Computed values

Calculations on V2Ru intermetallic (space group I4/mmm, #139) with DFT-r2SCAN yield a bulk modulus K of 253 GPa.
Calculations on Sr2ScZrO6 (space group C2/m) with DFT-HSE06 yield a max. abs. magnetic moment per O atom (within atomic spheres) of 0.23 μ_B.
With DFT-r2SCAN, we obtain for Ca3ZnGa2 intermetallic (space group P4/mmm, #123) an occupation n_3d per Zn atom of 10, a barycentre of the filled part of the Zn 3d band referenced to the Fermi energy of -7.22 eV, an occupation n_4s per Ga atom of 1.6, a barycentre of the filled part of the Ga 4s band referenced to the Fermi energy of -5.81 eV, an occupation n_4p per Ga atom of 2.8 and a barycentre of the filled part of the Ga 4p band referenced to the Fermi energy of -1.42 eV.
Calculations on a 2D slab of vanadium cadmium iodide VCdI4 (space group C2/m, #12) (1 layer) with rVV10 yield an energy of cleavage of 0.28 J m⁻².
Calculations on KFe(NO3)(PO4) (space group P-1, #2) with r2SCAN+U yield a separation of the two highest valence bands in the VBM spin channel of 0.00 eV.
Calculations on BaCu2Al3 intermetallic (space group P6/mmm, #191) with DFT (LDA) yield a V/N of 18.1 Å3/atom.
Calculations on the mercury indium fluoride HgInF6 (space group P-1, #2) with DFT-r2SCAN yield an abs(m_spin) on Hg (SOC) of 0.33 μ_B.
Calculations on CoSbO2(PO4) (space group I41/amd, #141) with r2SCAN+U+rVV10 yield a net magnetization of 0.00 μB/atom.
With B3LYP, we obtain for YPt7O15F (space group R3) a net magnetization of 0.00 μB/atom.
Calculations on K2BiMoO4(PO4) (space group Ibca, #73) with DFT-r2SCAN yield a r2SCAN gap without SOC of 3.89 eV.
Calculations on In4GeS8 (space group F-43m, #216) with DFT-r2SCAN yield a net magnetization of 0.00 μB/atom.
With r2SCAN+rVV10, we obtain for Ba(110) on Ta-ended Ta2B(001) (CuAl2 structure) a work of interfacial separation per unit area of 1.94 J m⁻², a work of adhesion (capped at twice the metal surface energy) of 0.80 J m⁻², a Young contact angle θ_Y of 0 degrees and an interface distance d_int of 3.14 Å.
Calculations on ZrIrPdZn intermetallic (space group I-4m2, #119) with DFT-r2SCAN (remark: metallic, and in good metals electrons carry most of the heat) yield a Pugh's ductility index (B/G) of 2.80, a speed of longitudinal sound waves of 4.82 km s⁻¹, a transverse sound velocity of 2.37 km s⁻¹, an average sound velocity of 2.66 km s⁻¹, a θ_D of 316 K and a minimum phonon thermal conductivity of 0.84 W m⁻¹ K⁻¹.
With DFT-r2SCAN, we obtain for the niobium vanadium silicide NbV2Si (space group Ama2, #40) (+0.5% biaxial strain in the (100) plane) a theoretical band gap of 0.00 eV.
With r2SCAN with HSE06 band edges, we obtain for the As_Ge defect in Ge(SeO3)2 (space group Pa-3, #205) a ZPL energy for hole capture by the -1 charge state of 3.49 eV, a relaxation energy for hole capture in charge state -1 of 1.03 eV, an average phonon energy for hole capture in charge state -1 of 74 meV, a Huang–Rhys factor (lower bound) for hole capture in the -1 charge state of 14.0, a classical hole capture barrier (q = -1) of 1.46 eV and a luminescence band maximum for radiative capture of a hole by the defect with charge -1 of 2.46 eV.
Calculations on the niobium chromium copper boride Nb4CrCuB4 (space group P4/m, #83) with DFT-PBEsol yield a formation enthalpy of -0.64 eV atom⁻¹.